According to r2SCAN, Y2Rh5ZnB2 (P4/mbm, No. 127) has a CIELAB lightness L* of 76, a redness (a*) of 0.00, a CIELAB b* of 3 and a CIELAB chroma C* of 3.
According to r2SCAN+rVV10 shifted to the HSE06 gap, Cs2PdH2 (I4/mmm, No. 139) has a refractive index for 589 nm light polarised normal to the c axis of 3.13 and an index of refraction along c at a wavelength of 589 nm of 2.14.
According to the study of a defect (r2SCAN, against HSE06's band edges), the v(Ti) defect in Sc2TiO5 (Cmc21, No. 36) has a formation energy of the defect with the Fermi level at mid-gap, under growth conditions that favour it of 5.32 eV.
According to r2SCAN, BaSi6ON8 (Imm2, No. 44) (remark: signs depend on the cell's orientation) has an electro-optic tensor element r23 of 0.91 pm/V, an electro-optic tensor element r42 of 0.85 pm/V and an electro-optic tensor element r33 of 0.60 pm/V.
According to r2SCAN+rVV10, Li3CuTe2 (P-4m2) has a crystal density of 4.46 g/cm3, an E_hull (compound itself excluded from the hull) of 58 meV/atom and a cohesion energy of 3.18 eV/atom.
Experimentally, Ba2YCu3O7 (Pmmm) has a plasma energy of 3 eV (ceramic, from integral of optical conductivity, infrared reflectivity). At the r2SCAN level, Ba2YCu3O7 (Pmmm) shows an unscreened Drude plasma energy of 2.28 eV, a minimum Drude plasma frequency over polarization directions of 0.47 eV, a first (lowest) plasmon energy of 18.95 eV, a solar absorptance of an opaque sample of 71 %, a visible light transmission (VLT) through a 10 nm film of 69 % and a bandwidth of hyperbolic dispersion of 0.47 eV.
According to r2SCAN with HSE06 band edges, As vacancy in ZnGeAsP (Cc) (in the growth that favours it most) (remark: further charges may be stable) has a formation energy with the Fermi level at midgap of 1.64 eV.
At the r2SCAN+rVV10 level, SrZn2Te3 (Cc) shows a mean atomic volume of 31.7 Å³/atom.
At the r2SCAN level, YRu4Sn6 (I-42m, No. 121) shows a superconducting pairing gap of 0.11 meV, a London penetration depth λ_L of 160 nm, a coherence length in the superconducting state of 220 nm, an electronic heat capacity coefficient renormalised by electron-phonon coupling of 25 mJ/(K² mol of formula units), a spin-summed Fermi-level DOS of 0.65 per eV per atom and a Drude plasma frequency of 1.5 eV.
According to r2SCAN, BiCuMgS3 (P21/m) has a zz component of the Bi electric-field-gradient tensor in its principal axis system of 9.90 ×10²¹ V/m², a Bi quadrupolar asymmetry parameter η_Q of 0.99, a modulus of the bismuth nuclear quadrupole coupling e²Qq/h of 101 MHz, a highest zero-field quadrupole resonance frequency of the Bi nuclei of 15.4 MHz, a zz component of the Cu electric-field-gradient tensor in its principal axis system of 5.67 ×10²¹ V/m² and a Cu quadrupolar asymmetry parameter η_Q of 0.36.
According to PBEsol+DMFT, Co2AlSn (P4/mmm, No. 123) (P4/mmm ordering, 33% unlike pairs) has a largest local d moment surviving at long times in the paramagnet of 0.362 μ_B, a maximum short-time (τ = 0) d-shell moment of 1.348 μ_B and a mass enhancement m*/m of 1.697.
According to PBEsol, a neutral Ca vacancy in Ca2Pd3Zn (R-3m) (24-atom cell, from the pure elements) has a formation enthalpy of 1.74 eV.
According to r2SCAN, Ca2PtRhO6 (C2/m, No. 12) has a C44 of 57.0 GPa, a C55 of 73.7 GPa, a C66 of 69.1 GPa, a C15 of -0.7 GPa, a C25 of -3.2 GPa and a C35 of -9.8 GPa.
According to r2SCAN+rVV10, a (1 0 1)-oriented AgSb2F12 surface (P-1, No. 2) has a surface formation energy of 0.20 J/m2.
According to HISS+SOC, Fr4ZnSb2 (R-3m, No. 166) has a calculated smallest direct gap of 1.163 eV.
According to r2SCAN, from the elastic constants, BaSrHgGe (F-43m, No. 216) has a v_L (polycrystal) of 3.14 km/s, a polycrystalline shear wave velocity v_s of 1.86 km/s and an elastic Debye temperature of 193 K.